DFT results

Crystal	Symmetry	Case	Theory	Remark	Result
Mg2ZnAs2	#156	at T = 300 K	DFT-r2SCAN	-	lattice thermal conductivity 1.8 W/(m K); isotopically pure lattice thermal conductivity 1.8 W/(m K); lattice thermal conductivity in 100 nm grains 1.5 W/(m K); lattice thermal diffusivity 0.92 mm²/s; isochoric heat capacity 1.94 MJ/(m³ K); heat capacity weighted anharmonic linewidth percent of frequency 4.1
CaPtAl2	#63	-	DFT-r2SCAN	-	nearest neighbours (Pt–Al) 2.54 Å; nearest neighbours (Ca–Pt) 2.90 Å
Hf4Ni2AsP	#6	-	DFT-r2SCAN	-	calculated band gap with spin-orbit coupling 0.00 eV
EuIr2P2	#154	at T = 300 K	DFT-r2SCAN	-	frequency below which heat is carried in 100 nm grains (50%) 58 cm-1; frequency below which heat is carried in 100 nm grains (90%) 116 cm-1
CdZnTe2	Pna21	-3.6% uniaxial strain along [001]	DFT-r2SCAN	-	longest distance from Cd to its first shell of neighbours 2.833 Å; mean transverse strain 0.976 %
Ga4AlAs3Sb2	#44	-	rSCAN	doubtful: it includes the strain energy of another functional's geometry	formation energy -0.4 eV per atom
CoNiIr4Si4	P-3m1	2 + 2 superlattice	AM05	-	density of states within about 0.4 eV of the Fermi level 0.363 states/eV per atom
α-Al4SiC4(10-10)/hexagonal ZnO(10-10)	-	-	r2SCAN+rVV10	-	work of separation 2.65 J/m²; shortest distance across 1.80 Å; interface dipole -0.180 eV
LuRh3B2	#191	-	DFT-r2SCAN	-	unscreened plasma energy of free electrons 4.90 eV; least unscreened plasma energy over polarisations 2.84 eV; lowest plasmon 12.97 eV; plasmonic quality −ε1/ε2 at 633 nm 0.07; sunlight absorbed by an opaque piece 40 %; daylight through a 10 nm film 29 %
Na2CaSbH	#123	-	DFT-r2SCAN	-	formation energy -0.7 eV per atom
NaBa4CuO4(CO3)2	#121	-	r2SCAN + spin-orbit coupling	-	undoped conductivity over relaxation time (900 K) 0.00076 ×10¹⁸ per Ω m s
Li2CeAgBi2	#164	-	r2SCAN shifted to the HSE06 gap	-	calculated onset above band gap 0.35 eV; onset of direct absorption at 10 per μm 0.96 eV; direct absorption at 589 nm 52 per μm; efficiency of an ideal solar cell 0.5 μm thick by direct absorption 7.3 %
monolayer SnSe2 on graphite	-	-	r2SCAN+rVV10	-	unrelaxed work of separation 0.285 J/m²; spacing 3.477 Å; work function of the contact 4.475 eV; change of vacuum level on adding the sheet 0.782 eV
K3Ho2YSe6	#12	-	r2SCAN+rVV10 shifted to the HSE06 gap	-	refractive index at long wavelengths 2.27; electronic permittivity 5.15; refractive index at 589 nm 2.41; birefringence at long wavelengths 0.119; birefringence at 589 nm 0.162; Abbe number 12
barium fluorotitanate	#166	-	HSE06+BSE	-	binding energy of the lowest direct exciton 3.022 eV; energy of the lowest bright exciton 4.464 eV; refractive index at 589 nm with excitons 1.703
Sr2CoO2Cl2	#139	-	r2SCAN+U	-	distance to the next valence band of its spin 0.38 eV
KHg2InS4	I222	-	r2SCAN+rVV10 shifted to the HSE06 gap	-	refractive index at 589 nm (along a) 2.68; refractive index at 589 nm (along b) 2.53; refractive index at 589 nm (along c) 2.20
WSSe	#160	(0001) plane strained biaxially by +1%	BEEF-vdW	-	lowest optical phonon at the zone centre (negative if imaginary) 193.2 cm⁻¹
Cu15Zn4Ge	#123	-	DFT-r2SCAN	-	electrons per atom (filled shells, Ge 4p) 3.5; band centre from the Fermi level (filled shells, Ge 4p) -4.28 eV
C12H24Br2N6S3Zn	R3	-	r2SCAN+rVV10	-	bulk modulus 16 GPa
(0 1 0)-oriented Cd(NH3)2B6O10N2H6 surface	#43	terminated by H over 2 H, N, H, H and N	r2SCAN+rVV10	-	outer atoms move out from slab middle (H) -0.01 Å
Rb2Te3	#62	-	DFT-HSE06	-	formation energy -0.8 eV per atom
Fe4CoAl	#123	-	DFT-r2SCAN	-	plasma frequency 5.28 eV; rms Fermi velocity 4.52 ×10⁵ m/s; resistivity times mean free path 11.1 ×10⁻¹⁶ Ω m²; lowest plasma frequency 5.26 eV; highest plasma frequency 5.31 eV; resistivity times mean free path along best axis 10.8 ×10⁻¹⁶ Ω m²
(0001)-oriented CuAl4 surface	#166	11.1 Å slab	DFT (LDA)	-	work function 3.9 eV